| Compound | Symmetry | System | experimental value | Method | Remark | Result |
|---|---|---|---|---|---|---|
| Ga3Pd2 | #164 | - | - | r²SCAN | - | interband imaginary permittivity ε″ at 3 eV 15; interband imaginary permittivity ε″ at 5 eV 6.1 |
| AlPt2Hf2Sb | #122 | - | - | r²SCAN | - | C11 231 GPa; C12 114 GPa; C13 112 GPa; C33 228 GPa; C44 80.9 GPa; C66 80.1 GPa |
| V3Zn3Al | P63/m | - | - | r²SCAN | - | ⟨q_Bader⟩(V) 0.37 e; ⟨q_Bader⟩(Zn) -0.40 e; ⟨q_Bader⟩(Al) 0.09 e |
| SnZnCu2S3Se | #1 | - | - | PET-MAD-S 1.6 (machine-learned potential) | - | frequency of the lowest Γ-point optical mode (negative values denote imaginary frequencies) 66.44 1/cm |
| Cd3HgTe4 | Fmm2 | +1.5% uniaxial strain along [110] | Cd0.75Hg0.25Te (alloy, F-43m): optical gap = 1.15 eV (film, electrodeposited as x = 0.72, annealed at 300 C with Hg loss, optical absorption) | PBEsol | doubtful: it relaxed to a cell whose proportions differ from the given one's by over 8% | calculated bandgap energy 0.2 eV |
| VBiSr2O6 | #36 | - | - | HSE06 | - | high-frequency dielectric constant 3.49; refractive index n 1.87; birefringence Δn 0.148; R (below E_g) 0.092; electronic polarizability 17.9 Å³ per formula unit |
| ZnSb2 | #14 | - | - | r²SCAN+rVV10 | - | energy offset between the first and second valence bands 0.00 eV |
| Bi4Au3La3 | #220 | - | - | r²SCAN+rVV10 | - | mean La on-site force constant 86 N/m; mean Au on-site force constant 84 N/m; mean Bi on-site force constant 98 N/m |
| Am2C3N6 | #12 | - | - | r²SCAN | - | Am atomic magnetic moment μ(Am) 5.52 μB |
| NiRb3H5 | #127 | - | - | r²SCAN | - | r2SCAN-calculated gap in the absence of spin-orbit effects 2.26 eV |
| BiNd2O2 | #139 | - | - | r²SCAN | - | volume-specific absorption cross-section σ_abs/V of a small sphere in H₂O (400–700 nm) 17 μm²/μm³; volume-specific absorption cross-section σ_abs/V of a small sphere in H₂O (700–1350 nm) 15 μm²/μm³ |
| Pd4La3Ca3 | #38 | - | - | r²SCAN | - | DOS at the Fermi level 0.73 per eV per atom |
| GaYI4 | #12 | - | - | TPSS | doubtful: it includes the strain energy of another functional's geometry | ΔH_f -1.2 eV atom⁻¹ |
| Ru2YbSi2 | #139 | neutral missing Yb atom (VYb), periodic cell with 25 atoms | - | HISS | - | DOS near E_F (about ±0.4 eV) 0.348 states/eV per atom |
| MnLaOTe2 | #12 | - | - | r²SCAN | - | magnetic moment 0.8 μB per atom |
| Nb7Ti2S14 | #63 | - | - | r²SCAN | - | density 4.71 g/cm3; energy above the convex hull of competing phases 3 meV atom⁻¹; cohesive energy per atom 5.60 eV atom⁻¹; DOS at E_F 0.30 per eV per atom |
| Si29.5N54.9Al15.6 glass | - | - | - | r²SCAN+rVV10 | a learned potential made the glass; this method failed its lab check; its conductivities tend to be low | κ_AF at 300 K 1.46 W m-1 K-1; thermal diffusivity at 300 K 0.670 mm²/s |
| C18H14N2 | #4 | - | - | r²SCAN+rVV10 | - | c-axis hole effective mass 5.8 m0; m_h* (∥ b) 17 m0 |
| Al2Ni9As | #123 | - | - | r²SCAN | - | (ρλ)_max (worst transport axis) 89.8 ×10⁻¹⁶ Ω m² |
| HfCuNaSe2S | #63 | - | - | r²SCAN | - | ⟨q_Bader⟩(Na) 0.88 e; ⟨q_Bader⟩(Cu) 0.37 e; ⟨q_Bader⟩(Hf) 2.12 e; ⟨q_Bader⟩(Se) -1.09 e; ⟨q_Bader⟩(S) -1.19 e |
| K2Te3 | #62 | N at the Te position (NTe), 4c site (0.02, 0.25, 0.7), most favorable growth conditions for this defect | - | r²SCAN+rVV10 with HSE06 band edges | - | defect formation energy at mid-gap 4.08 eV |
| α-CdP2(100)/cubic Cu3VS4(100) | - | - | - | r²SCAN+rVV10 with HSE06 band edges | - | valence band step from Cu3VS4 to CdP2 0.35 eV; conduction band step from Cu3VS4 to CdP2 0.46 eV |
| Cu2Pt3 | #83 | neutral Cu-on-Pt antisite (CuPt) (next to 4 Cu and 8 Pt), supercell of 30 atoms, under platinum-rich conditions | - | PET-MAD-S 1.6 (machine-learned potential) | - | formation energy 0.1 eV |
| AlGa3N4 | #6 | Si at the Al position (SiAl) | - | HSE06 | - | donor level (0/+) below E_c 0.04 eV |
| C16H28CuN2O10S4 | #2 | - | - | r²SCAN+rVV10 shifted to the HSE06 gap | - | refractive index (589 nm, 30° from c) 1.64; n(589 nm) at 53° from the b axis 1.81; n (λ = 589 nm, E at 30° to a) 2.05 |
| Pd5ScY4 | #123 | - | - | r²SCAN | - | reflectance (λ = 450 nm) 32 %; reflectance (λ = 550 nm) 47 %; reflectance (λ = 633 nm) 62 %; reflectance (λ = 650 nm) 64 % |
| Mo4ThRb4O16 | #15 | Th-on-Rb antisite (ThRb), at (0.11, 0.25, 0.21), Wyckoff 8f | - | r²SCAN with HSE06 band edges | further charges may be stable | triple donor level (2+/3+) above E_v 3.61 eV; triple donor level (2+/3+) below E_c 1.54 eV; double donor level (+/2+) above E_v 3.76 eV; double donor level (+/2+) below E_c 1.38 eV; donor level (0/+) above E_v 4.33 eV; donor level (0/+) below E_c 0.82 eV |
| WP3O9 | #9 | - | - | r²SCAN+U | - | bulk modulus divided by modulus of rigidity 1.70; v_l 4.78 km/s; speed of sound (transverse waves) 2.75 km/s; average acoustic velocity 3.05 km/s; Debye temperature (Θ_D) 383 K; minimum lattice thermal conductivity 1.0 W m-1 K-1 |
| VRb2Te3 | #2 | - | - | r²SCAN+rVV10 | - | V_zz(V) 4.80 ×10²¹ V/m²; V quadrupolar asymmetry parameter η_Q 0.68; absolute value of the nuclear quadrupole coupling constant of vanadium 6.04 MHz; highest zero-field quadrupole resonance frequency of the V nuclei 1.23 MHz |
| Ta2Cr3Ge | R-3m | - | - | r²SCAN | - | color coordinate L* 81; CIELAB a* (+ red, − green) 0.00; b* 2; CIELAB chroma 2 |
| BaBe5P4 | P-1 | - | - | r²SCAN | - | magnetic moment 0.0 μB per atom |
| WO3 | Pbcn | F on O's site, site 8d at 0.22 0.49 0.01, in the growth that favours it most | - | r²SCAN with HSE06 band edges | further charges may be stable; Its formation energy is below zero at every Fermi level, so either the crystal takes up this defect in bulk, or a competing phase that would limit it isn't listed | formation energy (charge +1, Fermi level at VBM) -2.87 eV |